DFT results

vdW-DF3-opt1 predicts that Al6HfSc3Zn2 (R3m, #160) has a volume of the unit cell (hexagonal axes, Z = 3) of 613.5 Å³. PBE+D3(BJ) gives Ga2PAs (P3m1) a unit cell volume of 87.55 Å³ and a number of atoms in the cell of 4. DFT-r2SCAN gives K4RuSn4 (P4/mcc, #124) a unit-cell volume (Z = 2) of 648.9 Å³ and a volume per atom of 36.05 Å³. DFT-r2SCAN predicts that GeNi2Si (P21/m, #11) has a unit cell volume (8 atoms) of 100.9 Å³ and a volume per atom of 12.61 Å³.